Simulation summary

| Crystal | Symmetry | Functional | Result |
|---|---|---|---|
| Pd₄AuGa | Cmmm | r2SCAN | states at the Fermi level per eV per atom of its element (Pd 4d) 0.35; states at the Fermi level per eV per atom of its element (Au 5d) 0.15; states at the Fermi level per eV per atom of its element (Ga 4s) 0.11; states at the Fermi level per eV per atom of its element (Ga 4p) 0.18 |
| TaCuZn₂ | P4mm | r2SCAN | states at the Fermi level per eV per atom of its element (Ta 5d) 0.92; states at the Fermi level per eV per atom of its element (Cu 3d) 0.12; states at the Fermi level per eV per atom of its element (Zn 3d) 0.011 |
| Ti₄Ru | R3̄m | r2SCAN | states at the Fermi level per eV per atom of its element (Ti 3d) 0.89; states at the Fermi level per eV per atom of its element (Ru 4d) 0.17 |
| Sr₆MgZn₂ | Immm | r2SCAN | states at the Fermi level per eV per atom of its element (Sr 4d) 0.85; states at the Fermi level per eV per atom of its element (Zn 3d) 0.004 |